Within r²SCAN + spin-orbit coupling, electron transport in Li₂MgSi [No. 215] (remark: The undoped crystal's own electrons and holes change the coefficient by 10 μV/K or more up to 10¹⁹ per cm³ at 600 K and up to 10²⁰ at 900 K, and the second set's often at heavier doping and lower temperature too. Those values, of which some even have their sign reversed, hang on the gap, and on giving electrons and holes the same relaxation time. r2SCAN usually makes a gap too narrow. HSE06 gives these bands a gap of 0.49 eV) is found to have a thermopower S with 1e+18 carriers/cm³ at 300 K of -514 μV K⁻¹, a thermopower S with 1e+19 carriers/cm³ at 300 K of -324 μV K⁻¹, a thermopower S with 1e+20 carriers/cm³ at 300 K of -136 μV K⁻¹ and a thermopower S with 1e+21 carriers/cm³ at 300 K of -32 μV K⁻¹.
Within r²SCAN+rVV10, Cd3Zn2TeSe4 [Imm2] is found to have a tellurium 5p occupation number per atom of 5.1, an occupied Te 5p band center relative to the valence band maximum of -2.06 eV, a selenium 4p occupation number per atom of 5.2 and an occupied Se 4p band center relative to the valence band maximum of -2.77 eV.
Within r²SCAN+rVV10, trigonal Ag₂F(101̄0) deposited on rhombohedral perovskite CsGeI₃(112̄0) (remark: this method failed a lab check: work of separation) is found to have an ideal work of separation of 0.546 J m⁻².
Sr3Fe2PtO9 [P-3m1] was studied in r²SCAN+U, where its distance between the nearest iron and oxygen atoms equals 1.93 Å, its distance between the nearest platinum and oxygen atoms equals 1.97 Å and its distance between the nearest strontium and oxygen atoms equals 2.76 Å.